With r²SCAN, we obtain for Zr₂Ni₃Al₅ [Cmc2₁] a wavelength (dip in reflectance) of 400 nm and a reflectance (dip in reflectance) of 45 %.